Simulation summary

Calculations on BaMg2Cu (Cmcm) with DFT-r2SCAN yield an average QTAIM charge of Ba of 1.02 e, an average QTAIM charge of Mg of 0.81 e and an average QTAIM charge of Cu of -2.63 e.
Calculations on Mg3HfPd4 (I4/mmm) with DFT-r2SCAN yield an average QTAIM charge of Mg of 1.58 e, an average QTAIM charge of Hf of 1.71 e and an average QTAIM charge of Pd of -1.62 e.
With DFT-r2SCAN, we obtain for LaCo4Si4 (I4/m) an average QTAIM charge of La of 1.48 e, an average QTAIM charge of Co of -0.57 e and an average QTAIM charge of Si of 0.20 e.
Calculations on HfZr2Bi3 (Cmcm) with r²SCAN+rVV10 yield an average QTAIM charge of Hf of 1.00 e, an average QTAIM charge of Zr of 1.19 e and an average QTAIM charge of Bi of -1.12 e.
With r²SCAN+rVV10, we obtain for RbAgB2Cl8 (R-3) an average QTAIM charge of Rb of 0.88 e, an average QTAIM charge of Ag of 0.66 e, an average QTAIM charge of B of 2.04 e and an average QTAIM charge of Cl of -0.70 e.
Calculations on Ba8PtAg2In (P2/m) with DFT-r2SCAN yield an average QTAIM charge of Ba of 0.93 e, an average QTAIM charge of Pt of -1.99 e, an average QTAIM charge of Ag of -1.64 e and an average QTAIM charge of In of -2.13 e.
Calculations on B2 NdMg with DFT-r2SCAN yield an average QTAIM charge of Nd of 0.59 e and an average QTAIM charge of Mg of -0.59 e.
Calculations on cesium hexatantalate (I4/m) with DFT-r2SCAN yield an average QTAIM charge of Cs of 0.87 e, an average QTAIM charge of Ta of 2.92 e and an average QTAIM charge of O of -1.29 e.
With DFT-r2SCAN, we obtain for Ca3Si9B36C (R3m) an average QTAIM charge of Ca of 1.44 e, an average QTAIM charge of Si of 1.12 e, an average QTAIM charge of B of -0.33 e and an average QTAIM charge of C of -2.47 e.
With DFT-r2SCAN, we obtain for ScZrNi10 (Pmmm) an average QTAIM charge of Sc of 1.67 e, an average QTAIM charge of Zr of 1.77 e and an average QTAIM charge of Ni of -0.34 e.
With DFT-r2SCAN, we obtain for TlCrO4F (C2/m) an average QTAIM charge of Tl of 1.89 e, an average QTAIM charge of Cr of 2.23 e, an average QTAIM charge of O of -0.86 e and an average QTAIM charge of F of -0.66 e.
Calculations on C11H8BrN3O3 (P2_1) with r²SCAN+rVV10 yield an average QTAIM charge of C of 0.26 e, an average QTAIM charge of H of 0.20 e, an average QTAIM charge of O of -0.73 e, an average QTAIM charge of N of -0.75 e and an average QTAIM charge of Br of -0.05 e.
With DFT-r2SCAN, we obtain for La3Pt2Zn2Ge4 (Immm) an average QTAIM charge of La of 1.62 e, an average QTAIM charge of Pt of -1.33 e, an average QTAIM charge of Zn of 0.07 e and an average QTAIM charge of Ge of -0.58 e.
With DFT-r2SCAN, we obtain for YIrO5 (C2/c) an average QTAIM charge of Y of 2.30 e, an average QTAIM charge of Ir of 2.51 e and an average QTAIM charge of O of -0.96 e.
Calculations on iron diboride (Pmmn) with DFT-r2SCAN yield an average QTAIM charge of Fe of 0.41 e and an average QTAIM charge of B of -0.21 e.
With r²SCAN+rVV10, we obtain for Na2ZnSiTe4 (I-42m) an average QTAIM charge of Na of 0.86 e, an average QTAIM charge of Zn of 0.60 e, an average QTAIM charge of Si of 0.85 e and an average QTAIM charge of Te of -0.79 e.
With DFT-r2SCAN, we obtain for Fe5Ni6Rh (Cmmm) an average QTAIM charge of Fe of 0.39 e, an average QTAIM charge of Ni of -0.24 e and an average QTAIM charge of Rh of -0.51 e.
Calculations on Y3CuS (Pnma) with DFT-r2SCAN yield an average QTAIM charge of Y of 1.33 e, an average QTAIM charge of Cu of -2.24 e and an average QTAIM charge of S of -1.74 e.
With DFT-r2SCAN, we obtain for Ca3Zn2Ga4 (C2/m) an average QTAIM charge of Ca of 1.37 e, an average QTAIM charge of Zn of -0.46 e and an average QTAIM charge of Ga of -0.80 e.
With DFT-r2SCAN, we obtain for Ba3Zn4Ga4 (Immm) an average QTAIM charge of Ba of 1.21 e, an average QTAIM charge of Zn of -0.29 e and an average QTAIM charge of Ga of -0.62 e.
With r²SCAN+rVV10, we obtain for CsYBeSe3 (Cmcm) an average QTAIM charge of Cs of 0.81 e, an average QTAIM charge of Y of 1.96 e, an average QTAIM charge of Be of 1.62 e and an average QTAIM charge of Se of -1.46 e.
With DFT-r2SCAN, we obtain for Y4GaAlO (Cmcm) an average QTAIM charge of Y of 1.52 e, an average QTAIM charge of Ga of -2.31 e, an average QTAIM charge of Al of -2.23 e and an average QTAIM charge of O of -1.54 e.
Calculations on Rb2Mg(SeO3)2 (R-3m) with DFT-r2SCAN yield an average QTAIM charge of Rb of 0.87 e, an average QTAIM charge of Mg of 1.77 e, an average QTAIM charge of Se of 1.98 e and an average QTAIM charge of O of -1.25 e.
Calculations on Mg5HfPd6 (Immm) with DFT-r2SCAN yield an average QTAIM charge of Mg of 1.58 e, an average QTAIM charge of Hf of 1.69 e and an average QTAIM charge of Pd of -1.60 e.